Calculated properties

r2SCAN+rVV10 predicts that Ca<sub>4</sub>Se<sub>3</sub>S (space group P4/mmm, no. 123) has an electron effective mass in the ab plane of 0.40 m0 and an electron effective mass along c of 0.42 m0.
r2SCAN+rVV10 predicts that C<sub>11</sub>H<sub>12</sub>O<sub>5</sub>S (space group P-1, no. 2) has an electron effective mass along an axis tilted 12 degrees from [101] of 1.3 m0, an electron effective mass along an axis tilted 27 degrees from [1−1−1] of 5.3 m0 and an electron effective mass at 14° from the normal to the ac plane of 9.8 m0.
r2SCAN+U predicts that CdV<sub>2</sub>(P<sub>2</sub>O<sub>7</sub>)<sub>2</sub> (space group P-1, no. 2) has an electron effective mass along an axis tilted 4 degrees from [11−1] of 11 m0.
r2SCAN+U predicts that Bi<sub>2</sub>InCrO<sub>6</sub> (space group P2<sub>1</sub>/c, no. 14) has an electron effective mass along an axis tilted 11 degrees from [10−1] of 1.3 m0 and an effective electron mass m*<sub>e</sub> (⊥ to that direction) of 0.56 m0.